Task: estimate the r²SCAN result for Sr$_3$Ge$_2$As$_4$ (P2/m).
Answer: volume of the unit cell 246.0 Å³ and number of formula units Z 1